Computed values

compound	space group	functional	electric field gradient V_zz at As [×10²¹ V/m²]	arsenic electric field gradient (EFG) asymmetry parameter	magnitude of the As quadrupole coupling constant [MHz]	frequency of the uppermost As NQR line [MHz]
Mg2Rh3As	R-3m	DFT (r2SCAN)	-11.7	0.00	87.9	44.0